ZnCdGeSe4 (I-4) by r2SCAN => lowest optical phonon at the zone centre (negative if imaginary) 60.60 cm⁻¹, mean electronic relative permittivity 6.397, long-wavelength refractive index (mean over directions) 2.529
tetragonal GdSnN (P4/nmm, #129), at 2 GPa by r2SCAN => lowest optical phonon at the zone centre (negative if imaginary) 35.21 cm⁻¹
GaAl2BP4 (Amm2) by r2SCAN => lowest optical phonon at the zone centre (negative if imaginary) 90.77 cm⁻¹, mean lattice thermal conductivity at 300 K 32.45 W/(m K), mean lattice thermal conductivity at 300 K with a single isotope of each element 33.42 W/(m K)
Föppl-structure LiO, +2% (11-20) biaxial strain, out-of-plane dimension fixed by r2SCAN => lowest optical phonon at the zone centre (negative if imaginary) 117.3 cm⁻¹, mean electronic relative permittivity 2.842, long-wavelength refractive index (mean over directions) 1.686
monoclinic YHOSe (P21/m, #11) by PBEsol => lowest optical phonon at the zone centre (negative if imaginary) 92.23 cm⁻¹
rhombohedral SiCl3 (R-3, #148), at 2 GPa by HSE06+D3 => lowest optical phonon at the zone centre (negative if imaginary) 41.64 cm⁻¹
hexagonal SrHgSn (P63mc, #186) by HSE06 => lowest optical phonon at the zone centre (negative if imaginary) 47.81 cm⁻¹
C40 VSi2, [11-20], [1-100] shear strain component = +0.75% by r2SCAN => lowest optical phonon at the zone centre (negative if imaginary) 158.5 cm⁻¹
tetragonal Cs3AuI2 (I4/mmm, #139) by PBEsol => lowest optical phonon at the zone centre (negative if imaginary) 14.30 cm⁻¹, mean electronic relative permittivity 3.138, long-wavelength refractive index (mean over directions) 1.771, birefringence (extraordinary less ordinary index) -0.001
La2AlTe (Cmcm) by PBEsol => lowest optical phonon at the zone centre (negative if imaginary) 35.38 cm⁻¹
C4H15B11Br6Pb (P-1) by PET-MAD-S 1.6+D3(BJ) (machine-learned potential) => lowest optical phonon at the zone centre (negative if imaginary) 19.41 cm⁻¹
chalcopyrite AgGaS2, -0.75% [001] uniaxial strain by PET-MAD-S 1.6 (machine-learned potential) => lowest optical phonon at the zone centre (negative if imaginary) 39.56 cm⁻¹